K₂NaPrAs₂ in P4̄m2, tetragonal by DFT-r2SCAN (remark: 4f levels left out) → calculated band gap 1.7 eV
Ra₃AsI₃ in Pmmm, orthorhombic, compare: mixture by LDA against the same mixture → energy in LDA above the mixture of its competing phases 65 meV per atom
CuAl in P6₃/mmc, hexagonal by DFT-PBEsol → density 5.649 g/cm³, mean distance to the nearest neighbour 2.578 Å, lattice constant a 2.750 Å, lattice constant c 8.125 Å, mean distance from the Cu site to its 12 nearest neighbours 2.664 Å [observed: CuAl (body-centered orthorhombic): density 5.13 g/cm³]
Lu₂SnO₂ in I4/mmm, tetragonal by r2SCAN+rVV10, for the best-conducting or the mean polarisation → energy of the lowest plasmon for the best-conducting or the mean polarisation 2.35 eV